Computed values

Crystal; Symmetry; System; Method; Defect formation energy of the +1 charge state for EF at the valence band edge [eV]; Defect formation energy of the -1 charge state for EF at the valence band edge [eV]
Bi₆TeO₁₂; R3̄; F_O defect, Wyckoff site 18f, x = 0.04, y = 0.2, z = 0.39, optimal growth conditions for forming this defect; r²SCAN+rVV10 with HSE06 band edges; -1.44; 3.15